{"compound": "luberoite (Pt5Se4)", "system": "T/K = 600", "method": "r2SCAN", "median velocity of phonons carrying heat along the best-conducting direction [km s⁻¹]": 1.7, "median lifetime of heat-carrying phonons along the direction of highest thermal conductivity [ps]": 16}
{"compound": "AmOBr", "space_group": "P4/nmm", "system": "at 300 K", "method": "r2SCAN+rVV10", "median velocity of phonons carrying heat along the best-conducting direction [km s⁻¹]": 1.6, "median lifetime of heat-carrying phonons along the direction of highest thermal conductivity [ps]": 12}
{"compound": "NaYRuH6", "space_group": "F-43m", "system": "at 600 K", "method": "r2SCAN", "thermal-conductivity-weighted median phonon group velocity [km s⁻¹]": 3.0}
{"compound": "La2OSe2", "space_group": "Pnma", "system": "at 600 K", "method": "r2SCAN+rVV10", "median velocity of phonons carrying heat along the best-conducting direction [km s⁻¹]": 1.6, "median lifetime of heat-carrying phonons along the direction of highest thermal conductivity [ps]": 3.8}
{"compound": "NiCr3S6", "space_group": "R-3", "system": "T/K = 300", "method": "r2SCAN", "median speed of heat-carrying phonons along the lowest-κ direction [km s⁻¹]": 2.0, "κ-weighted median phonon lifetime for transport along the least conductive direction [ps]": 12}
{"compound": "KPt2S3", "space_group": "R-3m", "system": "T/K = 300", "method": "r2SCAN", "median velocity of phonons carrying heat along the best-conducting direction [km s⁻¹]": 1.8, "median lifetime of heat-carrying phonons along the direction of highest thermal conductivity [ps]": 17}
{"compound": "ZrTiS6", "space_group": "Pm", "system": "at 300 K", "method": "r2SCAN+rVV10", "median velocity of phonons carrying heat along the best-conducting direction [km s⁻¹]": 2.7, "median lifetime of heat-carrying phonons along the direction of highest thermal conductivity [ps]": 9.0}
{"compound": "NaSmSe2", "space_group": "R-3m", "system": "T/K = 300", "method": "r2SCAN+rVV10", "median speed of heat-carrying phonons along the lowest-κ direction [km s⁻¹]": 1.1, "κ-weighted median phonon lifetime for transport along the least conductive direction [ps]": 12}
{"compound": "CaMg3Si4O12", "space_group": "C2", "system": "T/K = 300", "method": "r2SCAN", "median velocity of phonons carrying heat along the best-conducting direction [km s⁻¹]": 3.1, "median lifetime of heat-carrying phonons along the direction of highest thermal conductivity [ps]": 3.6}
{"compound": "SO3", "space_group": "P21/c", "system": "T/K = 300", "method": "r2SCAN+rVV10", "thermal-conductivity-weighted median phonon group velocity [km s⁻¹]": 2.4}
{"compound": "RbEu2Br5", "space_group": "I4/mcm", "system": "at 300 K", "method": "r2SCAN+rVV10", "median velocity of phonons carrying heat along the best-conducting direction [km s⁻¹]": 1.4, "median lifetime of heat-carrying phonons along the direction of highest thermal conductivity [ps]": 4.4}
{"compound": "SrTiO3", "space_group": "P21/m", "system": "T/K = 600", "method": "r2SCAN", "median velocity of phonons carrying heat along the best-conducting direction [km s⁻¹]": 2.8, "median lifetime of heat-carrying phonons along the direction of highest thermal conductivity [ps]": 1.6}
{"compound": "Sr3In2As4", "space_group": "Pnnm", "system": "T/K = 300", "method": "r2SCAN+rVV10", "median speed of heat-carrying phonons along the lowest-κ direction [km s⁻¹]": 1.4, "κ-weighted median phonon lifetime for transport along the least conductive direction [ps]": 13}
{"compound": "α-ZnP2O6", "space_group": "C2/c", "system": "T/K = 300", "method": "r2SCAN", "median speed of heat-carrying phonons along the lowest-κ direction [km s⁻¹]": 2.1, "κ-weighted median phonon lifetime for transport along the least conductive direction [ps]": 8.3}
{"compound": "AuCrSe4", "space_group": "P2/m", "system": "T/K = 300", "method": "r2SCAN", "median velocity of phonons carrying heat along the best-conducting direction [km s⁻¹]": 1.7, "median lifetime of heat-carrying phonons along the direction of highest thermal conductivity [ps]": 32}
{"compound": "RbMg4Sb3", "space_group": "P4/mmm", "system": "at 300 K", "method": "r2SCAN+rVV10", "median velocity of phonons carrying heat along the best-conducting direction [km s⁻¹]": 1.4, "median lifetime of heat-carrying phonons along the direction of highest thermal conductivity [ps]": 6.0}
{"compound": "GdMoN3", "space_group": "C2/c", "system": "T/K = 300", "method": "r2SCAN", "median velocity of phonons carrying heat along the best-conducting direction [km s⁻¹]": 2.0, "median lifetime of heat-carrying phonons along the direction of highest thermal conductivity [ps]": 14}
{"compound": "Ba2CaAl2P4", "space_group": "C2/m", "system": "T/K = 300", "method": "r2SCAN+rVV10", "median velocity of phonons carrying heat along the best-conducting direction [km s⁻¹]": 1.8, "median lifetime of heat-carrying phonons along the direction of highest thermal conductivity [ps]": 8.1}
{"compound": "BiSc3S6", "space_group": "P21/m", "system": "T/K = 600", "method": "r2SCAN", "median speed of heat-carrying phonons along the lowest-κ direction [km s⁻¹]": 1.2, "κ-weighted median phonon lifetime for transport along the least conductive direction [ps]": 2.5}
{"compound": "SrFeRuO6", "space_group": "P312", "system": "T/K = 600", "method": "r2SCAN+U", "median speed of heat-carrying phonons along the lowest-κ direction [km s⁻¹]": 1.7, "κ-weighted median phonon lifetime for transport along the least conductive direction [ps]": 4.9}
{"compound": "Y2BiO2", "space_group": "I4/mmm", "system": "T/K = 300", "method": "r2SCAN", "median velocity of phonons carrying heat along the best-conducting direction [km s⁻¹]": 2.0, "median lifetime of heat-carrying phonons along the direction of highest thermal conductivity [ps]": 1.9}
{"compound": "HfTeSe", "space_group": "C2/m", "system": "T/K = 600", "method": "r2SCAN+rVV10", "median velocity of phonons carrying heat along the best-conducting direction [km s⁻¹]": 1.6, "median lifetime of heat-carrying phonons along the direction of highest thermal conductivity [ps]": 9.4}
{"compound": "BiSiTe3", "space_group": "R-3", "system": "T/K = 300", "method": "r2SCAN+rVV10", "median velocity of phonons carrying heat along the best-conducting direction [km s⁻¹]": 1.2, "median lifetime of heat-carrying phonons along the direction of highest thermal conductivity [ps]": 26}
{"compound": "β-ReCl4", "space_group": "P2/c", "system": "T/K = 300", "method": "r2SCAN+rVV10", "median velocity of phonons carrying heat along the best-conducting direction [km s⁻¹]": 1.5, "median lifetime of heat-carrying phonons along the direction of highest thermal conductivity [ps]": 9.2}